First-principles data

CrTa₂B₂ in P4/mbm was studied in PBEsol + spin-orbit coupling, where its electron–phonon coupling constant λ equals 0.15, its percentage of the electron-phonon coupling constant λ from the three lowest branches equals 13 %, its superconducting critical temperature Tc equals 0.00 K, its superconducting critical temperature Tc (anisotropic calculation) equals 0.00 K, its renormalized Sommerfeld coefficient γ0(1 + λep) equals 3.5 mJ/(K² mol of formula units) and its density of states at the Fermi level for both spins equals 0.26 per eV per atom.
Within r²SCAN+U+rVV10, MnBiCl₆ in C2 is found to have a CBM effective mass of 3.60 mₑ.
Within PET-OMat-S (machine-learned potential), Ru2O3 in Cmcm is found to have a wavenumber of the lowest-lying optical phonon at the Brillouin zone centre (negative if imaginary) of -125.0 cm-1.
Y4RuGa12 in Im-3m was studied in r2SCAN, where its n(Y 4d) per atom summed over filled states equals 2.3, its yttrium 4d band centre (filled states only, Fermi level at zero) equals -2.60 eV, its n(Ru 4d) per atom summed over filled states equals 7.5, its ruthenium 4d band centre (filled states only, Fermi level at zero) equals -2.13 eV, its n(Ga 4s) per atom summed over filled states equals 1.1 and its gallium 4s band centre (filled states only, Fermi level at zero) equals -6.23 eV.
AuPt₂Sc₂ in P4/mbm was studied in r2SCAN, where its real part of the dielectric constant at a wavelength of 633 nm equals -4.5 and its imaginary relative permittivity (2nk) at 633 nm equals 16.
C13H9BrF5N in Pc was studied in r²SCAN+rVV10, where its E_form equals -0.39 eV per atom.
Within r2SCAN, Fe2As3 in R-3c (remark: metallic, and in good metals electrons carry most of the heat) is found to have a K/G of 1.51, a longitudinal wave velocity of 5.24 km/s, a transverse elastic wave velocity vt of 3.11 km/s, a vm of 3.44 km/s, a θD of 407 K and a minimum lattice contribution to the thermal conductivity of 1.0 W m⁻¹ K⁻¹.
NbV₅P₆O₂₄ in P1 was studied in r²SCAN+U, where its volume equals 12.4 Å³/atom.
Pr on Cd's site in MgCd2ZnSe4 in I-4 (site 2c at 0 0.5 0.25, in the growth that favours it most) was studied in r²SCAN+rVV10 with HSE06 band edges (remark: further charges may be stable), where its defect formation energy at the valence band maximum (q = +1) equals -0.26 eV and its defect formation energy at the valence band maximum (q = 0) equals 1.94 eV.
Ag₃CeTe₃ in R3̄ was studied in r²SCAN+rVV10, where its shortest Ag–Te bond length equals 2.79 Å and its shortest Ce–Te bond length equals 3.18 Å.
Within r2SCAN, ZnAu₆Pd₅ in Immm is found to have a n(Pd 4d) per atom summed over filled states of 9.5, a palladium 4d band centre (filled states only, Fermi level at zero) of -2.17 eV, a n(Au 5d) per atom summed over filled states of 9.7, a gold 5d band centre (filled states only, Fermi level at zero) of -4.23 eV, a n(Zn 3d) per atom summed over filled states of 10 and a zinc 3d band centre (filled states only, Fermi level at zero) of -7.39 eV.
InIrTi₂ in P4/mmm was studied in r2SCAN, where its average QTAIM charge of Ti equals 1.26 e, its average QTAIM charge of Ir equals -1.72 e and its average QTAIM charge of In equals -0.79 e.